Simulation summary

orthorhombic AgInSn (Ima2) was studied in r²SCAN, where its computed Eg equals 0.00 eV.